{"compound": "As2C2Nb3V", "space_group": "P3m1", "method": "DFT (r2SCAN)", "electrons per atom (filled shells, Nb 4d)": 4.1, "band centre from the Fermi level (filled shells, Nb 4d) [eV]": -3.79, "electrons per atom (filled shells, V 3d)": 3.9, "band centre from the Fermi level (filled shells, V 3d) [eV]": -2.81, "electrons per atom (filled shells, C 2p)": 3.2, "band centre from the Fermi level (filled shells, C 2p) [eV]": -4.66}
{"compound": "La8Nb7O22", "space_group": "Ccc2", "method": "DFT (r2SCAN)", "electrons per atom (filled shells, O 2p)": 4.8, "band centre from the Fermi level (filled shells, O 2p) [eV]": -5.76}
{"compound": "Mg2Pd3Sb3Ta", "space_group": "Cc", "method": "DFT (r2SCAN)", "electrons per atom (filled shells, Ta 5d)": 3.9, "band centre from the valence band top (filled shells, Ta 5d) [eV]": -2.93, "electrons per atom (filled shells, Pd 4d)": 9.3, "band centre from the valence band top (filled shells, Pd 4d) [eV]": -4.35, "electrons per atom (filled shells, Sb 5s)": 1.6, "band centre from the valence band top (filled shells, Sb 5s) [eV]": -10.20}
{"compound": "CuPd4Sc3", "space_group": "R-3m", "method": "DFT (r2SCAN)", "electrons per atom (filled shells, Sc 3d)": 1.7, "band centre from the Fermi level (filled shells, Sc 3d) [eV]": -2.71, "electrons per atom (filled shells, Pd 4d)": 9.3, "band centre from the Fermi level (filled shells, Pd 4d) [eV]": -3.67, "electrons per atom (filled shells, Cu 3d)": 9.8, "band centre from the Fermi level (filled shells, Cu 3d) [eV]": -2.53}